Calculations on monoclinic SnCdAu2SeTe3 in Cm with PET-OMAD-S (machine-learned potential) yield a unit cell volume of 498.2 Å³ and a number of atoms in the cell of 16. With r²SCAN+U, we obtain for MnFe2O5 in Cmcm a unit cell volume of 353.3 Å³ and a number of atoms in the cell of 32. Calculations on orthorhombic PtGeSe in Pca21 with DFT-PBEsol yield a unit cell volume (12 atoms) of 218.6 Å³. Calculations on Ti in Im-3m with DFT (LDA) yield a unit cell volume (2 atoms) of 31.72 Å³ and a volume per atom of 15.86 Å³. With HSEsol, we obtain for rhombohedral Zr2BrCl3 in R3m a unit cell volume (hexagonal axes) of 837.0 Å³ and a number of atoms in the cell of 36. Calculations on Ru7Rh2 in P-31m with optB88-vdW yield a unit cell volume (9 atoms) of 125.9 Å³. Calculations on w-AlN with MACE-MPA-0+D3(BJ) (machine-learned potential) yield a unit cell volume (4 atoms) of 41.67 Å³. With PET-OMAD-S+D3(BJ) (machine-learned potential), we obtain for orthorhombic ZnBe3Te3S in Ima2 a unit cell volume of 659.6 Å³, a number of formula units Z of 4 and a volume per atom of 20.61 Å³. With DFT-r2SCAN, we obtain for tetragonal Zn3Au4Mn in I4/mmm a unit cell volume of 253.1 Å³, a number of atoms in the cell of 16 and a volume per atom of 15.82 Å³. Calculations on YNaOS in R-3m with DFT-r2SCAN yield a unit cell volume (hexagonal axes) of 432.3 Å³, a number of formula units Z of 6 and a volume per atom of 18.01 Å³. With r²SCAN+U, we obtain for triclinic Cs3NiO6 in P-1 a unit cell volume (Z = 2) of 453.4 Å³. Calculations on rhombohedral MoW in R3 with PET-OMat-S (machine-learned potential) yield a unit cell volume (hexagonal axes, 24 atoms) of 389.5 Å³. Calculations on monoclinic Ag3Hg2 in C2/m with DFT-PBEsol yield a unit cell volume (Z = 2) of 182.9 Å³. Calculations on orthorhombic TaLaO4 in Cmc21 with rev-vdW-DF2 yield a unit cell volume of 328.4 Å³ and a number of atoms in the cell of 24. With DFT-r2SCAN, we obtain for Sn3N4 in P31c a unit cell volume of 474.1 Å³ and a number of atoms in the cell of 28. With DFT-HSE06, we obtain for tetragonal ZnCuMg4 in I422 a unit cell volume of 228.8 Å³, a number of atoms in the cell of 12 and a volume per atom of 19.06 Å³. With r²SCAN+D4, we obtain for trigonal GaIn2As3 in P3m1 a unit cell volume (Z = 1) of 157.8 Å³ and a volume per atom of 26.30 Å³. With BEEF-vdW, we obtain for rhombohedral CdHg3Se2Te2 in R3m a unit cell volume (hexagonal axes) of 834.3 Å³, a number of formula units Z of 3 and a volume per atom of 34.76 Å³. With MACE-MPA-0 (machine-learned potential), we obtain for monoclinic GaAl3Ba2Se8 in Pm a unit cell volume of 419.3 Å³ and a number of formula units Z of 1. Calculations on ZnIn2SnP4 in I-42m with MACE-MPA-0 (machine-learned potential) yield a unit cell volume (Z = 2) of 400.7 Å³ and a volume per atom of 25.04 Å³. With PET-OMat-S (machine-learned potential), we obtain for tetragonal Al5PtTi in P4/mmm a unit cell volume of 116.6 Å³ and a number of formula units Z of 1. With DFT-PBEsol, we obtain for tetragonal AuRu5 in P4/mmm a unit cell volume (Z = 1) of 83.86 Å³. Calculations on Ta2WCN2 in Amm2 with PET-OMAD-S (machine-learned potential) yield a unit cell volume (Z = 2) of 135.0 Å³ and a volume per atom of 11.25 Å³. With r²SCAN+rVV10, we obtain for monoclinic GaAsO4 in P21/c a unit cell volume of 113.0 Å³ and a number of atoms in the cell of 12.